Crystal, Symmetry, System, Method, Remark, Result
Na2LiRhH6, P-3m1, -1.6% biaxial strain in the (0001) plane, DFT-HSE06, -, calculated direct band gap 4.159 eV; E_strained − E_unstrained 1.205 meV/atom; average in-plane stress (tensile positive) -1.074 GPa
H1 La1 Ni1 Si1, P4/nmm, -, DFT-r2SCAN, -, 5d-projected local density of states at the Fermi level per eV per lanthanum atom 0.83; 4f-projected local density of states at the Fermi level per eV per lanthanum atom 0.10; 3d-projected local density of states at the Fermi level per eV per nickel atom 0.65; 3p-projected local density of states at the Fermi level per eV per silicon atom 0.45; 1s-projected local density of states at the Fermi level per eV per hydrogen atom 0.024
pyrochlore samarium stannate, -, -, DFT-r2SCAN, -, frequency of the highest phonon mode 743 1/cm; first moment of the normalized phonon density of states 339 1/cm; Debye temperature from the first moment of the phonon density of states 651 K; largest phonon band gap 26 1/cm; zero-point vibrational energy 63.1 meV/atom; gravimetric heat capacity at constant volume (298 K) 0.330 J g⁻¹ K⁻¹
ordered Cd₀.₈Zn₀.₂S, R3m, As_S defect, "r2SCAN, against HSE06's band edges", -, acceptor ionisation energy (EA − EV) 1.03 eV; distance of the deepest charge transition level from the closer band edge 1.03 eV; defect emission peak energy 0.76 eV; classical carrier capture barrier ΔEb 0.37 eV
Fe2 Pd3 Sn4 Ti4, P4₂/nmc, "double counting: fixed, bands: r2scan, kelvin: 600", r2SCAN+DMFT at 600 K with a fixed double counting, -, "proportion of states on the magnetic ions at the poorer edge of the DMFT band gap, defined as 0 if the gap is absent or set by a broad band 0.00 %"
Hf4Ni3Pt, Pmm2, -, DFT-r2SCAN, -, reflectivity for light of wavelength 450 nm 50 %; reflectivity for light of wavelength 550 nm 52 %; reflectivity for light of wavelength 633 nm 54 %; reflectivity for light of wavelength 650 nm 54 %
double perovskite La₂ZnPtO₆, -, holes, HSE06 + SOC, -, 900 K Seebeck coefficient when doped to 1e+18 carriers per cubic centimeter 741 μV/K; 900 K Seebeck coefficient when doped to 1e+19 carriers per cubic centimeter 543 μV/K; 900 K Seebeck coefficient when doped to 1e+20 carriers per cubic centimeter 346 μV/K; 900 K Seebeck coefficient when doped to 1e+21 carriers per cubic centimeter 155 μV/K
Ba1 Ca1 Ge6 Ir2, Amm2, at 3 GPa, DFT-r2SCAN, -, density of states within about 0.2 eV of the Fermi energy 0.355 states/eV per atom
half-Heusler TbNiSb, -, "(110) surface, outermost layer TbNiSb, subsurface TbNiSb, from the bulk band edges", DFT-HSE06, 4f levels left out, E_vac − E_VBM 3.7 eV
Br1 F4 Li1, C2/c, -, DFT-HSE06, -, calculated smallest valence-to-conduction band separation at the same k-point 4.89 eV; calculated electronic band gap Eg with SOC included 4.87 eV
B1 Ba1 Cu1 Nd1 O5, P4bm, -, DFT-r2SCAN, -, B0 119 GPa
Ga1 Tm1 Zn1, P6₃/mmc, -, DFT-r2SCAN, -, B0 85 GPa
Cd2 Se1 Sn2 Te3, R3m, -, MACE-MPA-0 (machine-learned potential), -, cell volume per atom 30 Å³ per atom
C19H15N3OS, P21, -, DFT-HSE06, -, calculated Eg 3.4 eV
M-yttrium orthotantalate, -, Oᵢ defect, r2SCAN with HSE06 band edges, -, "no-phonon line energy for hole trapping by the defect in charge state -1 2.93 eV; Franck–Condon shift for hole capture at charge -1 2.08 eV; ⟨ħω⟩ (h⁺ capture, initial q = -1) 29 meV; Huang–Rhys factor S (lower bound, hole capture, q = -1) 71.0; classical NMP hole-capture barrier (initial charge state -1) 0.09 eV; luminescence peak if a centre of charge -1 captures a hole radiatively 0.85 eV"
Cl2 Cu2 Fr1 I1, P2₁/m, -, r2SCAN+rVV10, -, hull distance 0.0 meV/atom; mass density 5.37 g/cm³; E_form (SOC) -1.053 eV/atom